Computed values

Calculations on hexagonal (NH₄)₂MnF₆ (P6₃mc, no. 186) with r2SCAN+U+rVV10 yield an E_form of -1.50 eV/atom.